Crystal, Symmetry, Case, Functional, Remark, Result
Ba2YTaO6 (barium yttrium tantalum oxide), No. 225, point defect W_Ta, r2SCAN with HSE06 band edges, "further charges may be stable; The perfect crystal gains by a distortion that a defect or a carrier set off in another calculation, so it is probably unstable at 0 K, and these numbers are for the undistorted form", unpaired electrons (charge +1) 0.00; unpaired electrons (charge 0) 1; unpaired electrons (charge -1) 2; unpaired electrons (charge -2) 3
CSi7, P-4m2, +3% uniaxial strain along [110], GFN1-xTB (tight binding), -, "density of states within about 0.2 eV of the Fermi level 0.031 states/eV per atom; energy relative to the unstrained cell 5.520 meV/atom; uniaxial stress, positive in tension 3.231 GPa"
ScAgBi2 intermetallic, No. 123, -, DFT (r2SCAN), -, colour CIELAB (L*) 82; colour CIELAB (a*) 1; colour CIELAB (b*) 8; colour CIELAB (C*) 8
Ti3Ga/Si(110) Schottky junction, -, -, DFT (r2SCAN), -, interface energy 0.05 J/m²
Ba6Na2Si4O15, No. 14, -, DFT (r2SCAN), -, bulk modulus 82 GPa
MgCrMn2B4 (magnesium chromium manganese boride), No. 47, -, DFT (r2SCAN), -, density of states within about 0.2 eV of the Fermi level 0.344 states/eV per atom; shear modulus (Hill average) 157.0 GPa; Young's modulus (Hill average) 372.6 GPa; Poisson's ratio (Hill average) 0.186; longitudinal speed of sound in a polycrystal 8.751 km/s; transverse speed of sound in a polycrystal 5.433 km/s
YPdSn intermetallic, No. 62, "point defect V_Pd^×, Pd-rich", DFT (r2SCAN), -, unrelaxed formation energy 2.18 eV; change of net moment 0.0 μB
KPuF4 (potassium plutonium fluoride), No. 123, -, r2SCAN+U, -, computed least direct gap 2.01 eV; computed band gap with spin-orbit coupling 1.86 eV
PbPdI4O12, No. 1, -, DFT (r2SCAN), -, energy above hull 0.0 meV/atom; cohesive energy 3.01 eV/atom; density 5.76 g/cm³; formation energy with spin-orbit coupling -0.419 eV/atom
zinc-blende MgSe, -, -, "r2SCAN with the gap of HSE06, with independent particles", -, film's extinction coefficient k at 365 nm 0.00; film's refractive index n at 365 nm 2.35
ZnCrO4, Cmcm, holes, HSE06 with spin–orbit coupling, -, Seebeck coefficient at 900 K (doping 1e+18 per cm³) 739 μV/K; Seebeck coefficient at 900 K (doping 1e+19 per cm³) 541 μV/K; Seebeck coefficient at 900 K (doping 1e+20 per cm³) 348 μV/K; Seebeck coefficient at 900 K (doping 1e+21 per cm³) 186 μV/K
BaZnSn3 intermetallic, No. 107, -, DFT (r2SCAN), -, field gradient Vzz (Ba) -0.51 ×10²¹ V/m²; field gradient's asymmetry (Ba) 0.00; quadrupole coupling size (Ba) 2.88 MHz; highest NQR line (Ba) 1.44 MHz; field gradient Vzz (Zn) -0.77 ×10²¹ V/m²; field gradient's asymmetry (Zn) 0.00
BaPtZn2Ge (barium platinum zinc germanide), No. 107, -, DFT (r2SCAN), -, "electrons per atom (filled shells, Ba 5p) 6.0; band centre from the Fermi level (filled shells, Ba 5p) -13.31 eV; electrons per atom (filled shells, Pt 5d) 9.4; band centre from the Fermi level (filled shells, Pt 5d) -2.97 eV; electrons per atom (filled shells, Zn 3d) 10; band centre from the Fermi level (filled shells, Zn 3d) -7.25 eV"
Au2Bi/Si(111) Schottky junction, -, -, r2SCAN with HSE06 band edges, this method failed its lab check, electron barrier 0.81 eV; hole barrier 0.31 eV
EuRb2P4O12, No. 82, -, DFT (r2SCAN), -, volume 15.6 Å³/atom
SrIrAs, P213, -, r2SCAN+rVV10, -, magnetic moment 0.00 μB/atom
MgInCu3Ag intermetallic, No. 160, -, DFT (PBEsol), -, lowest optical phonon at the zone centre (negative if imaginary) 51.17 cm⁻¹
BiInS4, P2/m, -, vdW-DF3-opt2, -, magnetic moment 0.00 μB/atom
MnSO4F, No. 15, -, r2SCAN+U, has imaginary modes, most imaginary phonon frequency -300 cm-1
Ge2SbS3, P21/m, -, r2SCAN+rVV10, -, width of hyperbolic range 0.31 eV; mean interband ε2 from 800 to 2500 nm 7.6
ZnAlSn intermetallic, No. 129, -, DFT (r2SCAN), -, interband ε2 (3 eV) 8.4; interband ε2 (5 eV) 1.8
RhZn3As3, Pca21, -, r2SCAN+rVV10, -, volume 17.8 Å³/atom
LiAgF5 (lithium silver fluoride), No. 82, -, DFT (r2SCAN), -, magnetic moment 0.00 μB/atom
GaSb/Zn0.0625Cd0.9375Se on GaSb(110), -, -, HSE06 with spin–orbit coupling, -, hole barrier from the first layer into the second 1.476 eV; computed first layer's gap 0.593 eV; computed second layer's gap 1.394 eV
Zn5Te4S, No. 44, "point defect Te_Zn, Wyck. 2a, frac. coords. 0 0 0", r2SCAN+rVV10 with HSE06 band edges, -, emission width at 300 K (hole capture at charge -1) 0.43 eV
Tl2CdTiS4, I-42m, -, hybrid DFT (HSE06), -, computed smallest direct gap 2.347 eV; hole mass (harmonic mean over directions) 0.692 m_e
K3Ce2EuO6 (potassium cerium europium oxide), No. 12, -, r2SCAN+U, -, formation energy -2.90 eV/atom
Hg2Ge2As3P, No. 5, positive charge carriers (holes), r2SCAN with spin–orbit coupling, "The undoped crystal's own electrons and holes change the coefficient by 10 μV/K or more up to 10¹⁹ per cm³ at 300 K, up to 10¹⁹ at 600 K and up to 10²⁰ at 900 K, and the second set's often at heavier doping and lower temperature too. Those values, of which some even have their sign reversed, hang on the gap, and on giving electrons and holes the same relaxation time. r2SCAN usually makes a gap too narrow. HSE06 gives these bands a gap of 0.04 eV", Seebeck coefficient at 600 K (doping 1e+18 per cm³) -22 μV/K; Seebeck coefficient at 600 K (doping 1e+19 per cm³) 109 μV/K; Seebeck coefficient at 600 K (doping 1e+20 per cm³) 154 μV/K; Seebeck coefficient at 600 K (doping 1e+21 per cm³) 71 μV/K
CrRh2O6, P42/mnm, -, DFT (r2SCAN), -, absorption of a small sphere in water (400 to 700 nm) 9.4 μm²/μm³; absorption of a small sphere in water (700 to 1350 nm) 12 μm²/μm³
Mn2La3Sb3O14, No. 166, -, DFT (r2SCAN), -, magnetic moment 0.45 μB/atom
KNpSnCl6, P-31c, -, r2SCAN+rVV10, -, magnetic moment 0.44 μB/atom
Tl3Pm2TbTe6, C2/m, -, r2SCAN+rVV10, 4f levels left out, energy above hull 1 meV/atom; density 7.22 g/cm³; formation energy with spin-orbit coupling -1.212 eV/atom